Computed values

We ran r2SCAN+SOC on tetragonal AlSb2Tl (space group I-42d) and found that its unit-cell volume is 525.9 Å³ and its number of atoms in the cell is 16.